{"formula": "SnSiO4", "sg": "Pnc2", "xc": "PBE", "unit cell volume [Å³]": 124.2, "number of formula units Z": 2}
{"formula": "sulvanite-type Cu3NbS4", "xc": "PBE", "conventional cell volume (8 atoms) [Å³]": 170.3}